Calculated properties

formula  symmetry  functional  remark  magnetic moment [μB/formula unit]
SrPd5  P6/mmm  LDA  -  0.00
Nd2O3  P-3m1  r²SCAN  4f moments left out  0.00
MgHfNi4  F-43m, cubic  r²SCAN  -  0.00
Y10HfN12  I4mm, tetragonal  r²SCAN  -  0.00
TiB4  C2/m, monoclinic  r²SCAN  -  0.00
TaPtAl  F-43m  r²SCANh  -  0.00
TaRuAgO6  P312  rMS-RPBEl  -  2.00
ScCoSi  Pnma  LDA  -  0.00